Computed values

r2SCAN+rVV10 with HSE06 band edges gives a LiI(100) [Fm3̄m]/BeTe(100) [F4̄3m] heterostructure an E_v(LiI) - E_v(BeTe) of -2.04 eV and an E_c(LiI) - E_c(BeTe) of 0.54 eV.
r2SCAN+rVV10 with HSE06 band edges gives Pm-3m CsCl(110) on R3m CsGeI3(11-20) an E_v(CsCl) - E_v(CsGeI₃) of -1.56 eV and an E_c(CsCl) - E_c(CsGeI₃) of 3.96 eV.
r2SCAN+rVV10 with HSE06 band edges gives a BaTiO₃(100) [P4mm]/InGaAs₂(100) [P4̄m2] [zincblende (110)] heterostructure an E_v(BaTiO₃) - E_v(InGaAs₂) of -2.55 eV and an E_c(BaTiO₃) - E_c(InGaAs₂) of 0.18 eV.
r2SCAN+rVV10 with HSE06 band edges predicts that P63mc CdS(10-10) on F-43m GaAs(111)A, fit 2 has an E_v(CdS) - E_v(GaAs) of -1.32 eV and an E_c(CdS) - E_c(GaAs) of -0.430 eV.
r2SCAN+rVV10 with HSE06 band edges predicts that a LaGaO₃(100) [Pnma]/La₂O₃(110) [Ia3̄] heterostructure has an E_v(LaGaO₃) - E_v(La₂O₃) of -0.30 eV and an E_c(LaGaO₃) - E_c(La₂O₃) of 0.30 eV.
r2SCAN+rVV10 with HSE06 band edges predicts that a BaCO₃(101) [Pnma]/CuCl(110) [F4̄3m] heterostructure has an E_v(BaCO₃) - E_v(CuCl) of -1.39 eV and an E_c(BaCO₃) - E_c(CuCl) of 2.51 eV.
r2SCAN+rVV10 with HSE06 band edges gives a SiO₂(101̄0) [P3₂21]/TeO₃(011̄2) [R3̄c] heterostructure an E_v(SiO₂) - E_v(TeO₃) of 0.12 eV and an E_c(SiO₂) - E_c(TeO₃) of 4.84 eV.
r2SCAN+rVV10 with HSE06 band edges gives a BN(0001) [P6₃/mmc]/MgPdF₆(0001) [R3̄] heterostructure an E_v(BN) - E_v(MgPdF₆) of 3.31 eV and an E_c(BN) - E_c(MgPdF₆) of 4.59 eV.
When the interface of GaAs with AlAs is measured, the valence band offset is 0.45 eV (in size, film, (100) face, grown by MBE). r2SCAN+rVV10 with dielectric-dependent hybrid r2SCAN band edges gives a GaAs(111)B [F4̄3m]/AlAs(111)A [F4̄3m] heterostructure, fit 3 (remark: not checked against measurements) an E_v(GaAs) - E_v(AlAs) of 0.71 eV.
r2SCAN+rVV10 with HSE06 band edges predicts that F-43m TiPtGe(110) on Ia-3d Y3Al5O12(110) has an E_v(TiPtGe) - E_v(Y₃Al₅O₁₂) of 3.81 eV and an E_c(TiPtGe) - E_c(Y₃Al₅O₁₂) of -0.937 eV.
r2SCAN+rVV10 with HSE06 band edges predicts that P63/mmc MoSe2(0001) on Fm-3m SrTe(100) has an E_v(MoSe₂) - E_v(SrTe) of -0.559 eV and an E_c(MoSe₂) - E_c(SrTe) of -1.35 eV.
r2SCAN+rVV10 with HSE06 band edges predicts that an Al₄C₃(0001) [R3̄m]/BP(111)A [F4̄3m] heterostructure, fit 2 has an E_v(Al₄C₃) - E_v(BP) of -0.476 eV and an E_c(Al₄C₃) - E_c(BP) of -0.283 eV.